DFT results

compound & symmetry & theory & Co spin moment magnitude (with SOC) [μB] \\
\hline
CaCo$_2$SbN & Cmcm & r2SCAN & 1.08 \\